Simulation summary

compound & space group & theory & result \\
\hline
Ge2InSn2Te & P-3m1 & r2SCAN+rVV10 & conventional cell volume (Z = 2) 370.4 Å³ \\
IrNi2PdSi4 & Pm & PBEsol & conventional cell volume (Z = 1) 105.5 Å³ \\
Al3Cu4Ti & I4/mmm & r2SCAN & conventional cell volume (Z = 2) 211.8 Å³ \\
AlIn3O6 & P-6m2 & MACE-MPA-0 (machine-learned potential) & conventional cell volume 126.8 Å³; number of formula units Z 1 \\
N3NbTa2 & P3m1 & r2SCAN & conventional cell volume (12 atoms) 156.5 Å³; volume per atom 13.04 Å³ \\
Pb2SeTe & P4/mmm & r2SCAN & conventional cell volume 117.3 Å³; number of formula units Z 1 \\
Al2CaNi & Cmcm & r2SCAN & conventional cell volume (Z = 4) 297.9 Å³ \\
AgAsCuP3 & P21 & r2SCAN+rVV10 & conventional cell volume 217.3 Å³; number of formula units Z 2 \\
GeKSe4Sm & P21 & r2SCAN & conventional cell volume (14 atoms) 414.1 Å³ \\
BaSb & P63/mmc & r2SCAN & conventional cell volume 171.6 Å³; number of formula units Z 2 \\
K2O3Te & P31m & HSE06 & conventional cell volume (Z = 1) 118.1 Å³ \\
Al2SSe2 & Cm & r2SCAN+D3(BJ) & conventional cell volume 433.5 Å³; number of formula units Z 4 \\
perovskite CdO3V & Pnma & r2SCAN+U & conventional cell volume 213.4 Å³; number of formula units Z 4; volume per atom 10.67 Å³ \\
Nb2Se5Te3Ti2 & Pm & PBE+D3(BJ) & conventional cell volume 273.8 Å³; number of formula units Z 1; volume per atom 22.82 Å³ \\
F6SrV & R-3m & r2SCANh & conventional cell volume (hexagonal axes) 301.9 Å³; number of atoms in the cell 24 \\
NbP2 & Immm & MS0 & conventional cell volume 194.1 Å³; number of atoms in the cell 12 \\
LuOY3 & Pm-3m & rVV10 & conventional cell volume 119.5 Å³; number of atoms in the cell 5 \\
TaVW2 & P4/mmm & PBEsol & conventional cell volume 61.68 Å³; number of formula units Z 1 \\
AsMgO6V & Cm & PET-OMAD-S (machine-learned potential) & conventional cell volume 226.0 Å³; number of atoms in the cell 18 \\
Al2N3Y & Immm & PBE & conventional cell volume (Z = 2) 130.6 Å³; volume per atom 10.88 Å³ \\
CdPbSSe & P63mc & PBE & conventional cell volume (Z = 2) 237.4 Å³ \\
KPRh2S & Pnma & r2SCAN+rVV10 & conventional cell volume 389.4 Å³; number of atoms in the cell 20 \\
AlSb & F-43m & PBE+D3(BJ) & conventional cell volume (Z = 4) 234.5 Å³ \\
Pd4AuIn & C2/m & r2SCAN & conventional cell volume 193.3 Å³; number of atoms in the cell 12; volume per atom 16.10 Å³ \\